compound; space group; method; calculated band gap [eV]
trigonal Mg5HgS4Te2; P3m1, #156; HSE; 1.33